Computed values

## Ca1 In2 Sn1 [P4/mmm]
r²SCAN results
energy above the convex hull: 39 meV/atom
atomization energy per atom: 2.94 eV/atom
N(EF): 0.44 per eV per atom
unrenormalized Sommerfeld coefficient γ0: 4.12 mJ/(mol K²)
density ρ: 6.19 g/cc
SOC-corrected formation energy: -0.408 eV/atom

## La4 Pd1 Rh3 [Pmm2]
r²SCAN results
energy above the convex hull: 23 meV/atom
atomization energy per atom: 5.32 eV/atom
N(EF): 0.40 per eV per atom
unrenormalized Sommerfeld coefficient γ0: 7.52 mJ/(mol K²)
density ρ: 8.38 g/cc

## PbCeCuSe4 [P21/m]
r²SCAN results
energy above the convex hull: 36 meV/atom
atomization energy per atom: 4.01 eV/atom
N(EF): 0.48 per eV per atom
unrenormalized Sommerfeld coefficient γ0: 7.98 mJ/(mol K²)
density ρ: 6.95 g/cc
SOC-corrected formation energy: -1.007 eV/atom

## Cu2 Fe1 Ga1 [P4/mmm]
r²SCAN results
energy above the convex hull: 89 meV/atom
atomization energy per atom: 3.85 eV/atom
N(EF): 0.50 per eV per atom
unrenormalized Sommerfeld coefficient γ0: 4.72 mJ/(mol K²)
density ρ: 8.61 g/cc

## Ca2 Pd1 Rh3 Sn4 [P-4m2]
r²SCAN results
energy above the convex hull: 29 meV/atom
atomization energy per atom: 4.41 eV/atom
N(EF): 0.67 per eV per atom
unrenormalized Sommerfeld coefficient γ0: 15.7 mJ/(mol K²)
density ρ: 7.46 g/cc
SOC-corrected formation energy: -0.648 eV/atom

## Cu1 Ga1 Sc1 Ti1 [F-43m]
r²SCAN results
energy above the convex hull: 80 meV/atom
atomization energy per atom: 4.23 eV/atom
N(EF): 0.30 per eV per atom
unrenormalized Sommerfeld coefficient γ0: 2.84 mJ/(mol K²)
density ρ: 5.68 g/cc

## Ba2 Cu1 Pt4 Sb3 [P-4m2]
r²SCAN results
energy above the convex hull: 26 meV/atom
atomization energy per atom: 4.63 eV/atom
N(EF): 0.42 per eV per atom
unrenormalized Sommerfeld coefficient γ0: 10.0 mJ/(mol K²)
density ρ: 10.65 g/cc
SOC-corrected formation energy: -0.766 eV/atom

## YRu4B4 [I41/acd]
r²SCAN results
energy above the convex hull: 0.0 meV/atom
atomization energy per atom: 6.54 eV/atom
N(EF): 0.77 per eV per atom
unrenormalized Sommerfeld coefficient γ0: 16.29 mJ/(mol K²)
density ρ: 8.57 g/cc

## Rh2 Sn1 Y5 [I4/mcm]
r²SCAN results
energy above the convex hull: 33 meV/atom
atomization energy per atom: 5.09 eV/atom
N(EF): 0.91 per eV per atom
unrenormalized Sommerfeld coefficient γ0: 17.28 mJ/(mol K²)
density ρ: 6.29 g/cc
SOC-corrected formation energy: -0.746 eV/atom

## VMn2Fe5 [I4/mmm]
r²SCAN results
energy above the convex hull: 125 meV/atom
atomization energy per atom: 4.26 eV/atom
N(EF): 0.71 per eV per atom
unrenormalized Sommerfeld coefficient γ0: 13.44 mJ/(mol K²)
density ρ: 7.39 g/cc

## Au4 Hf1 Pd2 [C2/m]
r²SCAN results
energy above the convex hull: 7 meV/atom
atomization energy per atom: 4.48 eV/atom
N(EF): 0.38 per eV per atom
unrenormalized Sommerfeld coefficient γ0: 6.30 mJ/(mol K²)
density ρ: 16.47 g/cc
SOC-corrected formation energy: -0.458 eV/atom

## Ni1 Zn15 [P-6m2]
r²SCAN results
energy above the convex hull: 18 meV/atom
atomization energy per atom: 1.72 eV/atom
N(EF): 0.16 per eV per atom
unrenormalized Sommerfeld coefficient γ0: 6.1 mJ/(mol K²)
density ρ: 7.92 g/cc

## Ba4 Cu3 O9 Sc1 [Pm-3n]
r²SCAN results
energy above the convex hull: 0.0 meV/atom
atomization energy per atom: 5.19 eV/atom
N(EF): 0.10 per eV per atom
unrenormalized Sommerfeld coefficient γ0: 3.9 mJ/(mol K²)
density ρ: 6.17 g/cc

## Co2 Nb1 Ta2 W1 [Fmm2]
r²SCAN results
energy above the convex hull: 74 meV/atom
atomization energy per atom: 6.71 eV/atom
N(EF): 0.79 per eV per atom
unrenormalized Sommerfeld coefficient γ0: 11.16 mJ/(mol K²)
density ρ: 13.99 g/cc
SOC-corrected formation energy: -0.089 eV/atom

## Ca2 Pd15 Sr2 [R-3m]
r²SCAN results
energy above the convex hull: 44 meV/atom
atomization energy per atom: 4.09 eV/atom
N(EF): 0.90 per eV per atom
unrenormalized Sommerfeld coefficient γ0: 40.1 mJ/(mol K²)
density ρ: 8.93 g/cc

## Y2Au4AlSi3 [P-4m2]
r²SCAN results
energy above the convex hull: 12 meV/atom
atomization energy per atom: 4.61 eV/atom
N(EF): 0.23 per eV per atom
unrenormalized Sommerfeld coefficient γ0: 5.5 mJ/(mol K²)
density ρ: 9.62 g/cc
SOC-corrected formation energy: -0.697 eV/atom

## Ag1 Fe2 Y5 [I4/mcm]
r²SCAN results
energy above the convex hull: 77 meV/atom
atomization energy per atom: 4.11 eV/atom
N(EF): 0.73 per eV per atom
unrenormalized Sommerfeld coefficient γ0: 13.84 mJ/(mol K²)
density ρ: 5.45 g/cc

## Sc4InBiN2 [P-6m2]
r²SCAN results
energy above the convex hull: 138 meV/atom
atomization energy per atom: 5.10 eV/atom
N(EF): 0.48 per eV per atom
unrenormalized Sommerfeld coefficient γ0: 9.04 mJ/(mol K²)
density ρ: 6.33 g/cc
SOC-corrected formation energy: -1.298 eV/atom

## Au1 In1 Pd1 Zn1 [F-43m]
r²SCAN results
energy above the convex hull: 85 meV/atom
atomization energy per atom: 3.20 eV/atom
N(EF): 0.27 per eV per atom
unrenormalized Sommerfeld coefficient γ0: 2.56 mJ/(mol K²)
density ρ: 12.05 g/cc
SOC-corrected formation energy: -0.357 eV/atom

## Co1 Nb4 S8 [P63/mmc]
r²SCAN results
energy above the convex hull: 0.0 meV/atom
atomization energy per atom: 5.37 eV/atom
N(EF): 0.32 per eV per atom
unrenormalized Sommerfeld coefficient γ0: 9.9 mJ/(mol K²)
density ρ: 4.91 g/cc

## Al1 Cu6 Ge1 [Pmm2]
r²SCAN results
energy above the convex hull: 16 meV/atom
atomization energy per atom: 3.94 eV/atom
N(EF): 0.28 per eV per atom
unrenormalized Sommerfeld coefficient γ0: 5.28 mJ/(mol K²)
density ρ: 8.18 g/cc

## NaPdNp2S4 [Cmcm]
r²SCAN results
energy above the convex hull: 56 meV/atom
atomization energy per atom: 4.87 eV/atom
N(EF): 0.32 per eV per atom
unrenormalized Sommerfeld coefficient γ0: 6.00 mJ/(mol K²)
density ρ: 6.63 g/cc
SOC-corrected formation energy: -1.626 eV/atom

## V2Cr3 [I4/mmm]
r²SCAN results
energy above the convex hull: 25 meV/atom
atomization energy per atom: 3.94 eV/atom
N(EF): 0.77 per eV per atom
unrenormalized Sommerfeld coefficient γ0: 9.10 mJ/(mol K²)
density ρ: 6.72 g/cc

## O5 P1 Pd1 Sr1 [C2/c]
r²SCAN results
energy above the convex hull: 96 meV/atom
atomization energy per atom: 5.08 eV/atom
N(EF): 0.30 per eV per atom
unrenormalized Sommerfeld coefficient γ0: 5.68 mJ/(mol K²)
density ρ: 4.87 g/cc